Simulation summary

Sr2Pt3CuSb4 (P-4m2) by DFT-r2SCAN -> wavelength (dip in reflectance) 510 nm, reflectance (dip in reflectance) 33 %
P-6m2 NbN(10-10) on F-43m GaN(100) by r²SCAN+rVV10 with HSE06 band edges (remark: this method failed a lab check: a barrier's change between two metals on one substrate) -> electron barrier 2.33 eV, hole barrier 0.672 eV